- Ge₂Sb₂Se₂Te₃ (space group Cm, monoclinic): SevenNet-0 (machine-learned potential) unit cell volume (Z = 2) 557.9 Å³
- Ti₄CrGe₃ (space group P3̄1m, trigonal): r²SCAN unit-cell volume (Z = 2) 245.4 Å³, volume per atom 15.34 Å³
- Ba2ZrSnO6 (space group P4/mmm): rigid-ion Morse (force field) unit cell volume (10 atoms) 144.3 Å³, volume per atom 14.43 Å³
- ordered TiPtSi₀.₇₅Ge₀.₂₅ (space group P4̄3m, cubic): MACE-MPA-0 (machine-learned potential) unit cell volume (12 atoms) 208.1 Å³, volume per atom 17.35 Å³
- B8 MnO: PBE unit cell volume (Z = 2) 43.44 Å³, volume per atom 10.86 Å³
- LaAgCuGa3 (space group P-6m2): PET-MAD-S 1.6 (machine-learned potential) unit cell volume 111.3 Å³, number of formula units Z 1
- ZrHf₂TaSi₄ (space group Pmmm, orthorhombic): PET-OMAD-S (machine-learned potential) volume of the conventional unit cell 134.8 Å³, number of atoms in the cell 8
- SnPb₂CdS₄ (space group P4/mmm, tetragonal): PBEsol unit cell volume 190.1 Å³, number of atoms in the cell 8, volume per atom 23.77 Å³
- FeAsCl (space group Pmn21): PET-MAD-S 1.6 (machine-learned potential) unit cell volume (Z = 2) 98.80 Å³
- Heusler TiMnCo₂: r²SCAN cell volume V (16 atoms) 200.0 Å³, volume per atom 12.50 Å³
- Hf2Ge (space group I4/mcm): PET-MAD-S 1.6 (machine-learned potential) unit-cell volume (12 atoms) 229.4 Å³, volume per atom 19.12 Å³
- Mn₅RuO₈ (space group C2/m, monoclinic): r²SCAN unit cell volume 311.4 Å³, number of atoms in the cell 28
- Cu₂FeAlO₄ (space group P3̄m1, trigonal): PET-OMat-S (machine-learned potential) cell volume 83.60 Å³, number of formula units Z 1, volume per atom 10.45 Å³
- Rb2OsOCl5 (space group I4mm): r2SCAN+rVV10 unit-cell volume (Z = 2) 461.2 Å³, volume per atom 25.62 Å³
- Sb₂SeTe₂ (space group C2/m, monoclinic): PBE+D3(BJ) conventional cell volume 583.7 Å³, number of formula units Z 4
- Li₂PbSiO₄ (space group Pmmm, orthorhombic): PBE+D3 unit cell volume (Z = 1) 86.11 Å³, volume per atom 10.76 Å³